Simulation summary

| Crystal | Symmetry | Functional | Plasma energy in r2SCAN, with any correction for spin-orbit coupling [eV] |
|---|---|---|---|
| Ti3Ir2In3 | P-62m | the bands' velocities (r2SCAN, with PBEsol's spin-orbit correction) | 2.04 |